Calculated properties

Na₂PdH₂ (No. 139) / r²SCAN / energy above hull 0.0 meV/atom / cohesive energy 2.51 eV/atom / states at Fermi level 0.07 per eV per atom / unenhanced Sommerfeld coefficient 0.80 mJ/(mol K²) / density 3.64 g/cm³
Zr₃TaAl₂C₂ (No. 156) / r²SCAN / energy above hull 73 meV/atom / cohesive energy 6.63 eV/atom / states at Fermi level 0.37 per eV per atom / unenhanced Sommerfeld coefficient 6.88 mJ/(mol K²) / density 6.71 g/cm³ / formation energy with spin-orbit coupling -0.698 eV/atom
Y3Bi2As (I4/mmm) / r²SCAN+rVV10 / energy above hull 51 meV/atom / cohesive energy 4.85 eV/atom / states at Fermi level 0.12 per eV per atom / unenhanced Sommerfeld coefficient 1.62 mJ/(mol K²) / density 7.27 g/cm³ / formation energy with spin-orbit coupling -1.311 eV/atom
Sc₃NbCo₈ (No. 160) / r²SCAN / energy above hull 30 meV/atom / cohesive energy 4.89 eV/atom / states at Fermi level 0.93 per eV per atom / unenhanced Sommerfeld coefficient 26.4 mJ/(mol K²) / density 7.22 g/cm³
Ca₅In₄Ge (No. 123) / r²SCAN / energy above hull 61 meV/atom / cohesive energy 2.96 eV/atom / states at Fermi level 0.42 per eV per atom / unenhanced Sommerfeld coefficient 10.0 mJ/(mol K²) / density 4.45 g/cm³
Sc2Pt3Cu2 (C2/m) / r²SCAN / energy above hull 106 meV/atom / cohesive energy 5.51 eV/atom / states at Fermi level 0.42 per eV per atom / unenhanced Sommerfeld coefficient 6.86 mJ/(mol K²) / density 11.96 g/cm³ / formation energy with spin-orbit coupling -0.790 eV/atom
YCo4Sn4Ge2 (I-42m) / r²SCAN / energy above hull 90 meV/atom / cohesive energy 4.15 eV/atom / states at Fermi level 0.41 per eV per atom / unenhanced Sommerfeld coefficient 10.8 mJ/(mol K²) / density 8.21 g/cm³ / formation energy with spin-orbit coupling -0.163 eV/atom
SrRh₆Sb₃As (No. 187) / r²SCAN / energy above hull 26 meV/atom / cohesive energy 4.69 eV/atom / states at Fermi level 0.57 per eV per atom / unenhanced Sommerfeld coefficient 14.6 mJ/(mol K²) / density 9.75 g/cm³ / formation energy with spin-orbit coupling -0.596 eV/atom
La₂Co₅B₄ (No. 69) / r²SCAN / energy above hull 46 meV/atom / cohesive energy 5.47 eV/atom / states at Fermi level 0.23 per eV per atom / unenhanced Sommerfeld coefficient 5.8 mJ/(mol K²) / density 7.73 g/cm³
NpAm(PO₄)₂ (No. 2) / r²SCAN / energy above hull 0.0 meV/atom / cohesive energy 6.07 eV/atom / states at Fermi level 0.60 per eV per atom / unenhanced Sommerfeld coefficient 17.0 mJ/(mol K²) / density 7.50 g/cm³ / formation energy with spin-orbit coupling -3.050 eV/atom
Mo₄Rh₂Ir₃ (No. 12) / r²SCAN / energy above hull 85 meV/atom / cohesive energy 6.31 eV/atom / states at Fermi level 0.75 per eV per atom / unenhanced Sommerfeld coefficient 15.84 mJ/(mol K²) / density 14.72 g/cm³ / formation energy with spin-orbit coupling -0.230 eV/atom
NbVRh₂ (No. 123) / r²SCAN / energy above hull 11 meV/atom / cohesive energy 5.95 eV/atom / states at Fermi level 0.56 per eV per atom / unenhanced Sommerfeld coefficient 5.24 mJ/(mol K²) / density 9.94 g/cm³
SrNi6Si4 (P-6m2) / r²SCAN / energy above hull 61 meV/atom / cohesive energy 4.90 eV/atom / states at Fermi level 0.45 per eV per atom / unenhanced Sommerfeld coefficient 11.7 mJ/(mol K²) / density 6.46 g/cm³
BaMg₆Ga₂ (No. 123) / r²SCAN / energy above hull 15 meV/atom / cohesive energy 2.22 eV/atom / states at Fermi level 0.37 per eV per atom / unenhanced Sommerfeld coefficient 7.92 mJ/(mol K²) / density 3.20 g/cm³
ScHfZr4 (Immm) / r²SCAN / energy above hull 0.0 meV/atom / cohesive energy 5.56 eV/atom / states at Fermi level 0.50 per eV per atom / unenhanced Sommerfeld coefficient 7.02 mJ/(mol K²) / density 7.17 g/cm³ / formation energy with spin-orbit coupling -0.036 eV/atom
In₃Ga₂Bi (No. 224) / r²SCAN / energy above hull 113 meV/atom / cohesive energy 2.44 eV/atom / states at Fermi level 0.50 per eV per atom / unenhanced Sommerfeld coefficient 7.02 mJ/(mol K²) / density 7.09 g/cm³ / formation energy with spin-orbit coupling 0.089 eV/atom
HfZr₂Ti (No. 119) / r²SCAN / energy above hull 127 meV/atom / cohesive energy 5.50 eV/atom / states at Fermi level 1.33 per eV per atom / unenhanced Sommerfeld coefficient 12.56 mJ/(mol K²) / density 7.84 g/cm³ / formation energy with spin-orbit coupling 0.101 eV/atom
Cu₆TiGeSe₈ (No. 216) / r²SCAN / energy above hull 49 meV/atom / cohesive energy 3.69 eV/atom / states at Fermi level 0.84 per eV per atom / unenhanced Sommerfeld coefficient 31.8 mJ/(mol K²) / density 5.53 g/cm³
FeNi (No. 187) / r²SCAN / energy above hull 122 meV/atom / cohesive energy 4.64 eV/atom / states at Fermi level 0.65 per eV per atom / unenhanced Sommerfeld coefficient 3.04 mJ/(mol K²) / density 8.55 g/cm³ [lab value: FeNi (tetrataenite, P4/mmm): density = 8.28 g/cm³]
Mg₂PtSn (No. 36) / r²SCAN / energy above hull 0.0 meV/atom / cohesive energy 3.71 eV/atom / states at Fermi level 0.30 per eV per atom / unenhanced Sommerfeld coefficient 2.88 mJ/(mol K²) / density 7.52 g/cm³ / formation energy with spin-orbit coupling -0.602 eV/atom
Ag₅F (No. 8) / r²SCAN / energy above hull 91 meV/atom / cohesive energy 2.87 eV/atom / states at Fermi level 0.23 per eV per atom / unenhanced Sommerfeld coefficient 3.18 mJ/(mol K²) / density 9.41 g/cm³
Sr₃Zn₂Bi₄ (No. 12) / r²SCAN+rVV10 / energy above hull 94 meV/atom / cohesive energy 2.79 eV/atom / states at Fermi level 0.45 per eV per atom / unenhanced Sommerfeld coefficient 9.45 mJ/(mol K²) / density 7.24 g/cm³ / formation energy with spin-orbit coupling -0.631 eV/atom
ZrAu₄In (No. 65) / r²SCAN / energy above hull 11 meV/atom / cohesive energy 4.08 eV/atom / states at Fermi level 0.18 per eV per atom / unenhanced Sommerfeld coefficient 2.58 mJ/(mol K²) / density 14.74 g/cm³ / formation energy with spin-orbit coupling -0.467 eV/atom
Ta₂CrSi₆ (No. 21) / r²SCAN / energy above hull 66 meV/atom / cohesive energy 5.60 eV/atom / states at Fermi level 0.15 per eV per atom / unenhanced Sommerfeld coefficient 3.24 mJ/(mol K²) / density 7.84 g/cm³ / formation energy with spin-orbit coupling -0.327 eV/atom
Cs₃CuHg₂Cl₉ (No. 164) / r²SCAN+rVV10 / energy above hull 24 meV/atom / cohesive energy 2.80 eV/atom / states at Fermi level 0.12 per eV per atom / unenhanced Sommerfeld coefficient 4.2 mJ/(mol K²) / density 4.81 g/cm³ / formation energy with spin-orbit coupling -1.476 eV/atom
Hf8Bi (I4/mmm) / r²SCAN / energy above hull 22 meV/atom / cohesive energy 5.96 eV/atom / states at Fermi level 0.80 per eV per atom / unenhanced Sommerfeld coefficient 16.92 mJ/(mol K²) / density 13.36 g/cm³ / formation energy with spin-orbit coupling -0.037 eV/atom
Mn2Pd6Ag (C2/m) / r²SCAN / energy above hull 26 meV/atom / cohesive energy 4.07 eV/atom / states at Fermi level 0.40 per eV per atom / unenhanced Sommerfeld coefficient 8.46 mJ/(mol K²) / density 10.42 g/cm³
Ti₄Ta₂Mo (No. 2) / r²SCAN / energy above hull 76 meV/atom / cohesive energy 5.75 eV/atom / states at Fermi level 1.25 per eV per atom / unenhanced Sommerfeld coefficient 20.65 mJ/(mol K²) / density 8.99 g/cm³ / formation energy with spin-orbit coupling 0.005 eV/atom
Ti₄InC (No. 63) / r²SCAN / energy above hull 77 meV/atom / cohesive energy 5.25 eV/atom / states at Fermi level 0.65 per eV per atom / unenhanced Sommerfeld coefficient 9.18 mJ/(mol K²) / density 5.58 g/cm³
V₄FeGaC₂ (No. 187) / r²SCAN / energy above hull 86 meV/atom / cohesive energy 5.60 eV/atom / states at Fermi level 0.47 per eV per atom / unenhanced Sommerfeld coefficient 8.80 mJ/(mol K²) / density 6.38 g/cm³
La₃Au₈In₃ (No. 71) / r²SCAN / energy above hull 54 meV/atom / cohesive energy 4.00 eV/atom / states at Fermi level 0.51 per eV per atom / unenhanced Sommerfeld coefficient 16.7 mJ/(mol K²) / density 12.1 g/cm³ / formation energy with spin-orbit coupling -0.697 eV/atom
Y₁₂Fe₆Bi (No. 204) / r²SCAN / energy above hull 98 meV/atom / cohesive energy 4.24 eV/atom / states at Fermi level 0.95 per eV per atom / unenhanced Sommerfeld coefficient 42.4 mJ/(mol K²) / density 5.56 g/cm³ / formation energy with spin-orbit coupling -0.040 eV/atom